Within r²SCAN+rVV10, Ge2Te3 in C2/m is found to have a unit-cell volume of 705.4 Å³ and a number of formula units Z of 4.